Computed values

At the PBE level, Cu2SnGeO4 (P-3m1, no. 164) shows a cell volume V of 115.8 Å³, a number of formula units Z of 1 and a volume per atom of 14.47 Å³.